formula, system, functional, electronic specific heat coefficient [mJ/(mol K²)]
TiIn, "(001) film, about 10 Å thick ({10-10} on the underlying hexagonal axes), with Ga for the outermost In", PBEsol+DMFT, 12.190